| Formula | Symmetry | Case | Functional | Remark | Result |
|---|---|---|---|---|---|
| Ga9Hf2Mg | P4/mmm | - | DFT-r2SCAN | - | formation energy from the elements -0.24 eV atom⁻¹ |
| Rb2Cu2Si8O19 | P21/m | - | r2SCAN+U | - | energy above the convex hull 0.0 meV per atom; density ρ 2.90 g/cc |
| GaInScZr | P4mm | - | DFT-PBEsol | - | incompressibility 93 GPa |
| Mn2Ga3 | P-3m1 | - | DFT-r2SCAN | - | 11 component of the elastic stiffness tensor in Voigt notation 147 GPa; 12 component of the elastic stiffness tensor in Voigt notation 38.7 GPa; 13 component of the elastic stiffness tensor in Voigt notation 29.1 GPa; 33 component of the elastic stiffness tensor in Voigt notation 232 GPa; 44 component of the elastic stiffness tensor in Voigt notation 39.3 GPa; 14 component of the elastic stiffness tensor in Voigt notation -13.7 GPa |
| BaCa5Mg4 | P4/mmm | - | DFT-r2SCAN | - | CIELAB lightness L* 82; colour parameter a* 3; b* (CIELAB color) 5; colour coordinate C* (CIELAB) 5 |
| YZr2Ru3 | P4/mmm | - | DFT-r2SCAN | - | orbital-resolved DOS at EF for Y 4d (eV⁻¹ per Y atom) 0.23; orbital-resolved DOS at EF for Zr 4d (eV⁻¹ per Zr atom) 0.20; orbital-resolved DOS at EF for Ru 4d (eV⁻¹ per Ru atom) 0.24 |
| Al3CoRu2 | P4/mmm | - | DFT-r2SCAN | - | interband ε2 at 0.5 eV 66; interband ε2 at 0.75 eV 31; interband ε2 at 1 eV 18; interband ε2 at 1.25 eV 15; interband ε2 at 1.5 eV 10; interband ε2 at 2 eV 9.9 |
| Ce2Ni21B6 | Fm-3m | - | DFT-r2SCAN | - | 5d orbital population per Ce atom (occupied states) 3.1; occupied Ce 5d band centre relative to EF -3.45 eV; 4f orbital population per Ce atom (occupied states) 1.1; occupied Ce 4f band centre relative to EF -1.89 eV; 3d orbital population per Ni atom (occupied states) 8.8; occupied Ni 3d band centre relative to EF -2.14 eV |
| Be2H5K | C2 | - | DFT-r2SCAN | - | principal component of the electric field gradient at the potassium site 1.13 ×10²¹ V/m²; K-site field-gradient asymmetry parameter 0.23; absolute value of the nuclear quadrupole coupling constant of potassium 1.65 MHz; highest-frequency K NQR line 0.830 MHz; principal component of the electric field gradient at the beryllium site -0.47 ×10²¹ V/m²; Be-site field-gradient asymmetry parameter 0.30 |
| Ba3MoO9Yb2 | P-3m1 | - | DFT-r2SCAN | - | energy above the convex hull 0.0 meV per atom; cohesive energy (E_coh) 5.83 eV atom⁻¹; density ρ 7.35 g/cc; ΔEf with SOC -3.085 eV atom⁻¹ |
| Nb4O12Sr3 | Im-3 | - | DFT-r2SCAN | - | minimum niobium–oxygen bond distance d_min 2.00 Å; minimum strontium–oxygen bond distance d_min 2.71 Å |
| MoO3 | P63/m | Cl substituting for O, Wyck. 6h, x/a = 0.01, y/b = 0.28, z/c = 0.25 | r2SCAN with HSE06 band edges | further charges may be stable | (+/0) defect level above the top of the valence band 2.80 eV; (+/0) defect level below the bottom of the conduction band 1.52 eV |